First-principles data

## GaAsSiSe (space group P3m1)
r²SCAN+rVV10 results
unit-cell volume: 95.46 Å³
number of atoms in the cell: 4